DFT results

Q: What does r2SCAN meta-GGA give for Ni₄SbAs (Imma)?
A: The CIELAB lightness is 78, the color coordinate a* is 1, the CIELAB b* is 7 and the CIELAB chroma C* is 7.

Task: estimate the r2SCAN meta-GGA result for the Zn-In-Ga compound ZnIn₂Ga₃ (Cm).
Answer: CIELAB lightness 94, color coordinate a* 0.00, CIELAB b* 0.00 and CIELAB chroma C* 0.00

Q: What does r²SCAN+rVV10 give for the niobium sulfide Nb₂S (P4/nmm)?
A: The CIELAB lightness is 78, the color coordinate a* is 2, the CIELAB b* is 3 and the CIELAB chroma C* is 4.

Q: What does r2SCAN meta-GGA give for La2Ni4AlP3 (P-4m2)?
A: The CIELAB lightness is 72, the color coordinate a* is -3, the CIELAB b* is 2 and the CIELAB chroma C* is 4.